Simulation summary

Gd2OsB6 (Pbam, No. 55) by DFT-r2SCAN => unit cell volume (36 atoms) 393.8 Å³